DFT results

Formula & Space group & Case & Functional & Result \\
\hline
Y6MoO12 & R-3 & holes & HSE06 + spin-orbit coupling & S (600 K, doping 1e+18 cm⁻³) 824 μV/K; S (600 K, doping 1e+19 cm⁻³) 626 μV/K; S (600 K, doping 1e+20 cm⁻³) 427 μV/K; S (600 K, doping 1e+21 cm⁻³) 229 μV/K \\
NbNiB$_2$ & Pnma & - & G₀W₀@r2SCAN & τ$_e$ at 2 eV (G₀W₀) 8.0 fs; G0W0 electron inelastic scattering length at 2 eV 3.01 nm; G0W0 electron inelastic scattering length at 5 eV 0.7 nm; G0W0 hole lifetime at 2 eV 4.6 fs; G0W0 hole inelastic mean free path at 2 eV 0.8 nm \\
CsRbCdBr4 & Ama2 & - & hybrid DFT (HSE06) & calculated E$_g$^dir 4.75 eV; calculated SOC-corrected band gap 4.57 eV; calculated smallest same-k valence-to-conduction gap with SOC 4.57 eV \\
Sr$_2$PdCuP$_2$ & P$\bar{6}$m2 & - & DFT (r2SCAN) & V$_{zz}$(Sr) -3.00 ×10²¹ V/m²; asymmetry parameter η of the Sr EFG tensor 0.00; absolute value of eQV_zz/h at the strontium nucleus 22.1 MHz; highest-frequency Sr NQR line 3.69 MHz; V$_{zz}$(Cu) 9.99 ×10²¹ V/m²; asymmetry parameter η of the Cu EFG tensor 0.00 \\
Tl$_3$CdPu$_2$S$_6$ & C2/m & - & r2SCAN+rVV10 & Tl 6s PDOS per atom integrated over occupied states 1.9; mean energy of the filled thallium 6s states measured from the valence band edge -4.70 eV; Tl 6p PDOS per atom integrated over occupied states 0.9; Cd 4d PDOS per atom integrated over occupied states 10; mean energy of the filled cadmium 4d states measured from the valence band edge -8.62 eV; Pu 6d PDOS per atom integrated over occupied states 2.2 \\
Ba6MgZnO8 & R32 & - & hybrid DFT (HSE06) & calculated min. direct gap 3.435 eV \\
LaY3Al8 & P3m1 & - & DFT (r2SCAN) & V/N 20.8 Å3/atom \\
C12H9CdN3O4 & P-1 & - & hybrid DFT (HSE06) & calculated E$_g$^dir 4.23 eV; calculated SOC-corrected band gap 4.23 eV \\